Computed values

| Formula | Space group | Theory | Formation enthalpy [eV per atom] |
|---|---|---|---|
| Ta₃S₄ | P6₃/m, No. 176 | r²SCAN | -1.15 |